Simulation summary

Q: What does r2SCAN+rVV10 give for K4Ru2OBr10 [I4/mmm]?
A: The ⟨V_Bader⟩(K) is 21.3 Å^3, the ⟨V_Bader⟩(Ru) is 13.5 Å^3, the ⟨V_Bader⟩(O) is 12.3 Å^3 and the ⟨V_Bader⟩(Br) is 35.1 Å^3.

Q: What does r2SCAN give for CaPt4Zn8 [I4/mmm]?
A: The ⟨V_Bader⟩(Ca) is 13.3 Å^3, the ⟨V_Bader⟩(Pt) is 21.0 Å^3 and the ⟨V_Bader⟩(Zn) is 13.7 Å^3.